DFT-r2SCAN gives Hg6Se4TeS [Cm, No. 8] a cell volume V of 716.7 Å³ and a number of atoms in the cell of 24.

r2SCAN+rVV10 predicts that Cs2Zn3Se4 [Ibam, No. 72] has a conventional cell volume (Z = 4) of 1010 Å³ and a volume per atom of 28.05 Å³.

HSEsol gives BTaO4 [F-43m, No. 216] a unit cell volume (24 atoms) of 430.8 Å³.

DFT-r2SCAN predicts that L12 CrPt3 [Pm-3m] has a unit cell volume of 59.10 Å³ and a number of formula units Z of 1.

r2SCAN+rVV10 predicts that hafnium titanate [P2/c, No. 13] has a unit cell volume of 124.6 Å³ and a number of atoms in the cell of 12.

PET-MAD-S 1.6 (machine-learned potential) predicts that SnGe2Pb2 [Imm2] has a unit cell volume of 651.8 Å³, a number of atoms in the cell of 20 and a volume per atom of 32.59 Å³.

DFT (LDA) predicts that Pb2ZnS3 [P-3m1, No. 164] has a volume of the unit cell (12 atoms) of 261.8 Å³.

vdW-DF-cx predicts that AlB2-type magnesium diboride [P6/mmm, No. 191] has a unit cell volume (3 atoms) of 28.86 Å³.